Calculated properties

We ran r2SCAN on La2Pd5P2 (P4/mmm) and found that its La 5d electron count per atom (filled states) is 2.1, its mean energy of the filled lanthanum 5d states measured from the Fermi level is -3.43 eV, its La 4f electron count per atom (filled states) is 0.2, its mean energy of the filled lanthanum 4f states measured from the Fermi level is -3.04 eV, its Pd 4d electron count per atom (filled states) is 9.2 and its mean energy of the filled palladium 4d states measured from the Fermi level is -3.65 eV.
When Pt<sub>2</sub>Sc<sub>3</sub>Y (Pmc2<sub>1</sub>) is calculated with r2SCAN, the unscreened Drude ħω_p is 1.90 eV, the smallest principal Drude plasma energy ħω_p is 1.56 eV, the position of the lowest plasmon resonance is 12.93 eV, the −ε<sub>1</sub>/ε<sub>2</sub> at 633 nm is 0.02, the solar absorptance of an opaque sample is 49 % and the light transmittance τ<sub>v</sub> of a 10 nm layer is 31 %.
When BiTaF8 (P21/m) is calculated with r2SCAN and r2SCAN+rVV10, the high-frequency dielectric constant is 2.57, the ionic part of the relative permittivity is 9.86, the optical index n is 1.60, the birefringence δ is 0.075, the reflectance in the transparent region below the gap is 0.053 and the α<sub>el</sub> is 11.9 Å³ per formula unit.
We ran r2SCAN on GaLa<sub>2</sub>NaS<sub>5</sub> (Cmc2<sub>1</sub>) and found that its Bader volume averaged over Na sites is 8.3 Å3, its Bader volume averaged over La sites is 20.9 Å3, its Bader volume averaged over Ga sites is 12.4 Å3 and its Bader volume averaged over S sites is 28.1 Å3.